formula	symmetry	system	method	remark	result
inverse spinel magnesium gallate	Imma	native O interstitial	HSE06 hybrid DFT	further charges may be stable	(+1/0) donor level above the valence band 1.02 eV; donor ionization energy (+1/0) 3.53 eV; (0/-2) transition level above the valence band 3.78 eV; (0/-2) transition level below the conduction band 0.77 eV
Mg2Rh3Sb	P-3m1	-	r2SCAN meta-GGA	-	zz component of the Mg electric-field-gradient tensor in its principal axis system 0.06 ×10²¹ V/m²; EFG asymmetry parameter η at the Mg site 0.00; magnitude of the Mg quadrupole coupling constant 0.301 MHz; highest ν_NQR(Mg) 0.090 MHz; zz component of the Sb electric-field-gradient tensor in its principal axis system -0.62 ×10²¹ V/m²; EFG asymmetry parameter η at the Sb site 0.00